Computed values

DFT-HSE06 predicts that a pair made of Ga at the Cd position and Ga at the Cd position (Ga_Cd–Ga_Cd) in zinc-blende cadmium telluride (#216) (remark: shallow levels aren't counted) has a most positive stable charge state of 2 e and a minimum stable charge of 0 e.
DFT-HSE06 gives a pair made of H at an interstitial site and C at the As position (H_i–C_As) in c-boron arsenide (remark: shallow levels aren't counted) a most positive stable charge state of 0 e and a minimum stable charge of -1 e.
DFT-HSE06 gives a pair made of the Ge vacancy and Sb at the Ge position (V_Ge–Sb_Ge) in rutile germania (remark: the host may rearrange around Sb_Ge–v_Ge(+3); a lower state of Sb_Ge–v_Ge(+3) may be missing; shallow levels aren't counted) a most positive stable charge state of 3 e.
DFT-HSE06 gives a pair made of Mg at the In position and C at the P position (Mg_In–C_P) in zinc-blende indium(III) phosphide (#216) (remark: the host may rearrange around C_P–Mg_In(+2); shallow levels aren't counted) a most positive stable charge state of 2 e.
DFT-HSE06 predicts that Ge on Ga's site next to Zn on Ga's site in β-Ga2O3 (C2/m) (remark: shallow levels aren't counted) has a most positive stable charge state of 2 e and a minimum stable charge of 0 e.
DFT-HSE06 gives a pair made of Hf at the Si position and Al at the Si position (Hf_Si–Al_Si) in β-silicon nitride (remark: shallow levels aren't counted) a most positive stable charge state of 0 e.
DFT-HSE06 predicts that the C vacancy (V_C) in 4H-silicon carbide (#186) (remark: shallow levels aren't counted) has a most positive stable charge state of 2 e and a minimum stable charge of -2 e.